Computed values

crystal; space group; system; theory; remark; result
MnAlGeO₅; #58; -; r²SCAN+U; -; "average atomic basin volume of manganese from Bader analysis 8.1 Å^3; average atomic basin volume of aluminum from Bader analysis 3.5 Å^3; average atomic basin volume of germanium from Bader analysis 7.4 Å^3; average atomic basin volume of oxygen from Bader analysis 14.9 Å^3"
hexagonal zirconium monoxide; -; V_O×, oxygen chemical potential at its upper limit; DFT (r2SCAN); -; E_f 5.80 eV
Nb-1212 (Sr₂GdCu₂NbO₈); #140; -; DFT (r2SCAN); -; compression modulus 144 GPa
Au₂HgSiS₂Se₂; #42; fixed Ag₂HgSiS₂Se₂ cell; DFT-PBEsol; -; lowest Γ-point phonon frequency excluding acoustic modes (imaginary reported as negative) -31.29 cm-1
Rb8Pt3O8; C2/m; -; r²SCAN+rVV10; -; "distance to the convex hull 79 meV/atom; cohesion energy 3.65 eV atom⁻¹; D_calc 5.22 g/cc; formation energy with SOC -1.135 eV atom⁻¹"
Ru(0001) on PbF2(110) (fluorite structure); -; -; r²SCAN+rVV10; -; metal–substrate distance 2.19 Å
SrPdIn(101̄0); #189; 6.5 Å slab; DFT-PBEsol; -; electron work function 2.67 eV
La₈ZnIn₂; #12; -; DFT (r2SCAN); -; "single-crystal elastic constant C11 42.9 GPa; single-crystal elastic constant C12 26.3 GPa; single-crystal elastic constant C13 24.7 GPa; single-crystal elastic constant C22 61.7 GPa; single-crystal elastic constant C23 30.0 GPa; single-crystal elastic constant C33 54.3 GPa"
Na₃Co₂NiGeAs₂; #59; spin-unpolarized; DFT (r2SCAN); -; volume per atom 17.5 Å3/atom
BaCdNH; #186; -; hybrid DFT (HSE06); -; calculated energy gap 2.01 eV
Gd2Mo3O12; C2/c; -; derived from displacements and Berry phases for the dielectric response (r²SCAN+U); -; lowest IR-active phonon frequency 104 cm-1
NaIBr4; C2/c; -; r²SCAN+rVV10; -; "distance to the convex hull 20 meV/atom; cohesion energy 2.03 eV atom⁻¹; D_calc 3.80 g/cc; formation energy with SOC -0.607 eV atom⁻¹"
BiZnAsO₆; #163; -; hybrid DFT (HSE06); -; calculated energy gap 0.20 eV
BaAuIn5; P4/mmm; -; SG4; -; lowest Γ-point phonon frequency excluding acoustic modes (imaginary reported as negative) 50.66 cm-1
CuNbO3F; P-1; -; hybrid DFT (HSE06); -; calculated E_g (direct) 4.20 eV
LaMnFeSi₂; #119; -; DFT (r2SCAN); -; "magnitude of the Mn quadrupole coupling constant 6.32 MHz; position of the highest-frequency peak in the manganese NQR spectrum 1.74 MHz; EFG tensor eigenvalue V_zz for Fe -2.00 ×10²¹ V/m²; Fe-site field-gradient asymmetry parameter 0.95; EFG tensor eigenvalue V_zz for Si 3.15 ×10²¹ V/m²; Si-site field-gradient asymmetry parameter 0.31"
BaRh₂SnP; #107; -; DFT (r2SCAN); -; "λ at the reflectance dip 460 nm; reflectance at the dip minimum 38 %"
ordered AlSb₀.₁₂₅As₀.₈₇₅; #216; -; DFT (r2SCAN); -; "maximum thickness-shear electromechanical coupling coefficient k² 0.1 %; maximum effective transverse piezoelectric coefficient e_31,f 0.09 C m⁻²; maximum thin-film energy harvesting figure of merit 0.1 GPa"
Rh₂₁CoPt₂; #71; -; DFT (r2SCAN); -; "electronic density of states near the Fermi level (within about 0.4 eV) 1.319 states/eV per atom; electron spin polarization in an energy window around E_F 2.00 %; largest local magnetic moment (spin contribution) 2.267 μB"
LiMnRuO₆; #5; -; DFT (r2SCAN); -; "EFG tensor eigenvalue V_zz for Li -0.045 ×10²¹ V/m²; Li-site field-gradient asymmetry parameter 0.92; magnitude of the Li quadrupole coupling constant 0.044 MHz; position of the highest-frequency peak in the lithium NQR spectrum 0.025 MHz; EFG tensor eigenvalue V_zz for Mn 0.66 ×10²¹ V/m²; Mn-site field-gradient asymmetry parameter 0.50"
CuGaW₂O₈; #15; -; hybrid DFT (HSE06); -; enthalpy of formation -1.84 eV atom⁻¹
Zn₀.₆₂₉Sn₀.₃₇₁Se; #216; statistically disordered mixed crystal; DFT (r2SCAN); The cell didn't keep the structure that is given, since its atoms moved up to 2.2 Å from their sites, so its values are those of a distorted form; "enthalpy of mixing 2.9 meV/atom; interaction parameter Ω 0.025 eV per shared site; D_calc 5.28 g/cc; (V − V_Vegard)/V_Vegard -7.0 %"
CaRuO₄; #141; -; DFT (r2SCAN); -; "EFG tensor eigenvalue V_zz for Ca 1.35 ×10²¹ V/m²; Ca-site field-gradient asymmetry parameter 0.00; magnitude of the Ca quadrupole coupling constant 1.33 MHz; position of the highest-frequency peak in the calcium NQR spectrum 0.286 MHz; EFG tensor eigenvalue V_zz for Ru -5.77 ×10²¹ V/m²; Ru-site field-gradient asymmetry parameter 0.00"
ZnBeSe₂; #31; at T = 600 K; DFT (r2SCAN); -; "frequency at 50% cumulative lattice thermal conductivity 52 cm-1; frequency at 90% cumulative lattice thermal conductivity 138 cm-1"
TiPd₅Ge; #123; -; DFT (r2SCAN); -; enthalpy of formation -0.61 eV atom⁻¹
Li₄MnV₃(PO₄)₄; #6; -; r²SCAN+U; -; manganese site moment 4.24 μB
YAB (yttrium aluminum borate); #155; V_O, at (0.03, 0.82, 0.19), Wyckoff 18f; hybrid DFT (HSE06); -; "E(2+/0) - E_VBM 4.13 eV; E_CBM - E(2+/0) 3.24 eV"
HgC₄N₂H₄Br₂; #12; mobile holes (h⁺); r²SCAN+SOC; -; "Seebeck coefficient at 600 K and a carrier concentration of 1e+18 cm⁻³ 708 μV/K; Seebeck coefficient at 600 K and a carrier concentration of 1e+19 cm⁻³ 510 μV/K; Seebeck coefficient at 600 K and a carrier concentration of 1e+20 cm⁻³ 311 μV/K; Seebeck coefficient at 600 K and a carrier concentration of 1e+21 cm⁻³ 114 μV/K"
Hf₄Co₂In₅; #10; -; DFT (r2SCAN); -; enthalpy of formation -0.34 eV atom⁻¹
In2Ga4O9; P-3c1; -; r²SCAN shifted to the HSE06 gap; -; "n_o(589 nm) 2.01; refractive index along the c axis at 589 nm 1.98"
Zn₃BeSe₄; #121; Se_Zn, 4d site at (0, 0.5, 0.25); r²SCAN with HSE06 band edges; further charges may be stable; photoluminescence linewidth at 300 K for recombination of a valence-band hole with the defect in charge state -1 0.52 eV
Cs₃Ba₂PaS₆; #12; -; r²SCAN+rVV10; -; "distance to the convex hull 0.0 meV/atom; cohesion energy 4.68 eV atom⁻¹; D_calc 4.49 g/cc; formation energy with SOC -2.009 eV atom⁻¹"